Computed values

Within HSE, Rb5Cl2F3 [No. 12] is found to have a computed direct gap Eg^dir of 6.56 eV and a computed E_gap with SO coupling of 6.55 eV.

Within r²SCAN, Y3As2S [Immm] is found to have a width of the hyperbolic region of 0.00 eV and an average interband ε₂ between 800 and 2500 nm of 0.82.